Computed values

Compound & Symmetry & System & Theory & Remark & Result \\
\hline
1T-NbTe₂ & P3̄m1, No. 164 & +2.25% [112̄0] uniaxial strain, lateral dimensions fixed & HSE06+D3(BJ) & - & density of states within about 0.2 eV of the Fermi level 0.509 states/eV per atom; mean Fermi velocity 5.691 10⁵ m/s; energy relative to the unstrained cell 4.767 meV/atom; uniaxial stress, positive in tension 2.877 GPa \\
C6 Hf1 Si5 & R3, No. 146 & (0001) biaxial strain, ε = -3% & rMS-RPBEl & - & energy relative to the unstrained cell 32.25 meV/atom; mean in-plane stress, positive in tension -15.56 GPa \\
L12 Mn₃Sb(1 0 0) surface & - & - & r2SCAN meta-GGA & - & surface energy 1.1 J/m² \\
amorphous Hf₂₂.₄La₆.₅Ti₅.₅O₆₅.₆ & - & - & r2SCAN+rVV10 & a learned potential made the glass & electronic dielectric constant 4.45; static dielectric constant 23.0 \\
MgYAl4 & - & (100) film, about 9 Å thick ({11-20} on the underlying hexagonal axes), with Zn for the outermost Mg & HSEsol & - & calculated band gap 0.0 eV \\
Zn2In3Ga7 & P2/m & - & r2SCAN meta-GGA & - & states at the Fermi level 0.37 per eV per atom \\
C₁₋ₓSiₓ (x = 0.031) & Fd3̄m, No. 227 & random solid solution & HSE06 hybrid DFT & - & calculated band gap 4.8 eV \\
RbAlSiO4 & Pna21 & Al on Si's site, in the growth that favours it most & r2SCAN with HSE06 band edges & further charges may be stable & formation energy with Fermi level at valence band top (charge 0) 1.03 eV; formation energy with Fermi level at valence band top (charge -1) 3.41 eV \\
Bi2 Ce1 Rb3 S6 & C2/m, No. 12 & - & r2SCAN+rVV10 & - & electron density of states mass 1.2 m_e; effective density of conduction states at 300 K 3.3e+19 per cm³; distance to the next conduction band of its spin 0.17 eV; distance to the conduction bottom of the other spin 0.01 eV; hole density of states mass 21 m_e; effective density of valence states at 300 K 2.4e+21 per cm³ \\
CsHoHgTe3 & Cmcm & - & r2SCAN+rVV10 & 4f levels left out & energy above hull 0.0 meV/atom; density 6.72 g/cm³; formation energy with spin-orbit coupling -1.175 eV/atom \\
La3AlN & P63/mmc & - & r2SCAN meta-GGA & - & bulk modulus 59 GPa \\
Al1 Nb2 Pd1 & P4/mmm, No. 123 & - & r2SCAN meta-GGA & - & width of hyperbolic range 0.00 eV; mean interband ε2 from 800 to 2500 nm 50 \\
La2GeWO8 & I-4 & electrons & HSE06 + SOC & - & highest power factor over relaxation time (300 K) 8.8 ×10¹⁰ W/(m K² s); highest power factor over relaxation time (600 K) 14 ×10¹⁰ W/(m K² s); highest power factor over relaxation time (900 K) 15 ×10¹⁰ W/(m K² s) \\
Bi3 Li1 S5 & C2/m, No. 12 & - & r2SCAN + SOC & - & valence spin splitting 0.00 meV; valence spin splitting coefficient α 0.00 eV Å; conduction spin splitting 0.00 meV; conduction spin splitting coefficient α 0.00 eV Å \\
Ce1 O6 Ra2 U1 & Fm3̄m, No. 225 & - & r2SCAN+U & - & distance to the valence top of the other spin 1.75 eV \\
Sc6Ge2SeS3 & C2/m & - & r2SCAN meta-GGA & - & field gradient Vzz (Ge) -0.99 ×10²¹ V/m²; field gradient's asymmetry (Ge) 0.40; quadrupole coupling size (Ge) 4.68 MHz; highest NQR line (Ge) 0.769 MHz; field gradient Vzz (Se) 1.83 ×10²¹ V/m²; field gradient's asymmetry (Se) 0.63 \\
Be1 Te1 & P4₂/mnm, No. 136 & - & r2SCAN meta-GGA & - & volume 24 Å³ per atom \\
Bi1 Ga1 O3 & R3c, No. 161 & T = 300 K & r2SCAN meta-GGA & - & median free path (heat carriers) 50 nm; median speed (heat carriers) 2.7 km/s; median lifetime (heat carriers) 16 ps \\
Al4 Au3 Si2 Y2 & Cmmm, No. 65 & - & r2SCAN meta-GGA & - & elastic constant (C44) 62.7 GPa; elastic constant (C55) 49.8 GPa; elastic constant (C66) 64.1 GPa \\
Ba1 Ga2 Mg1 Pd1 & Imm2, No. 44 & - & r2SCAN meta-GGA & - & permittivity at 633 nm (ε1) -5.3; permittivity at 633 nm (ε2) 26 \\
Ir3 Ti1 & R3̄m, No. 166 & - & r2SCAN meta-GGA & - & shear modulus 102 GPa; Young's modulus 276 GPa \\
CrB-type TaB & - & - & r2SCAN meta-GGA & - & electrons per atom (filled shells, Ta 5d) 3.9; band centre from the Fermi level (filled shells, Ta 5d) -3.53 eV; electrons per atom (filled shells, B 2p) 2.5; band centre from the Fermi level (filled shells, B 2p) -4.96 eV \\
cubic C(110) covered by SiO₂(100) (P4₁2₁2), coincidence cell 3 & - & - & r2SCAN+rVV10 & - & shortest distance across 1.42 Å \\
TiNbWAl & Cmm2 & - & PET-OMAD-S (machine-learned potential) & - & volume 16 Å³ per atom \\